{"compound": "Ag1 Ru1 Sn4", "space_group": "I422", "method": "r²SCAN+rVV10", "unit cell volume (12 atoms) [Å³]": 247.7}